Computed values

At the r2SCAN meta-GGA level, PdIn in Cmcm shows a nearest-neighbour Pd–In distance of 2.74 Å.

According to r2SCAN meta-GGA, a (111̄)-oriented LaBiO₄ surface in C2/c (top layer O, then Bi) has a surface energy of 1.14 J m⁻².

At the r2SCAN+U shifted to the HSE06 gap level, Ac2FePuO8 in P-1 shows a calculated absorption threshold measured from the band-gap energy of 0.56 eV, an optical absorption edge at 10 μm⁻¹ (direct transitions only) of 2.89 eV, an α_dir(589 nm) of 0.00 per μm and a theoretical maximum power conversion efficiency of a 0.5 μm thick solar cell from direct absorption of 7.8 %.

According to r2SCAN meta-GGA, AgZn2GaSe4 in Pm (remark: may be too low, without LO-TO splitting) has a highest phonon frequency ω_max of 289 1/cm.